DFT results

Y/InP(110) Schottky junction by DFT-r2SCAN => interface energy -4.67 J/m²
Na/BeTe(001) Schottky junction by DFT-r2SCAN => interface energy -1.80 J/m²
ErAs/Cd2SeTe(110) Schottky junction by DFT-r2SCAN => interface energy -0.147 J/m²
TiCu2Al/ZnTe(001) Schottky junction by DFT-r2SCAN => interface energy 0.94 J/m²
ScNiGa2/c-BN(110) Schottky junction by DFT-r2SCAN => interface energy 3.10 J/m²
Os/AlP(110) Schottky junction by DFT-r2SCAN => interface energy 1.73 J/m²
Nb on BP(001) by DFT-r2SCAN => interface energy 0.339 J/m²
MoSi2/AlGaAs2(110) Schottky junction by DFT-r2SCAN => interface energy 1.86 J/m²
Pt2Si on SiGe(110) by DFT-r2SCAN => interface energy 0.473 J/m²
TaRu/ZnO(000-1) Schottky junction by DFT-r2SCAN => interface energy -1.16 J/m²
Ru2Si/ZnS(001) Schottky junction by DFT-r2SCAN => interface energy 0.79 J/m²
HfRu on β-Ga2O3(-201) by DFT-r2SCAN => interface energy -0.50 J/m²
Sc on Ge(001) by DFT-r2SCAN => interface energy -3.70 J/m²
Cu/6H-SiC(000-1) Schottky junction by DFT-r2SCAN => interface energy 1.84 J/m²
Ti3Pd5/ZnTe(110) Schottky junction by DFT-r2SCAN => interface energy 0.45 J/m²
HfRu/4H-SiC(0001) Schottky junction by DFT-r2SCAN => interface energy 2.10 J/m²